Simulation summary

Q: What does PBEsol give for Ba2ZnSeO6 (Fm-3m) (+1.2% biaxial strain in the (001) plane)?
A: The min. optical phonon freq. at Γ (imag. as negative) is 105.5 cm^-1.

Task: estimate the r²SCAN+rVV10 result for K2TlBSe3 (P2_1/m, no. 11).
Answer: B–Se nearest-neighbor distance 1.96 Å, Tl–Se nearest-neighbor distance 3.04 Å and K–Se nearest-neighbor distance 3.30 Å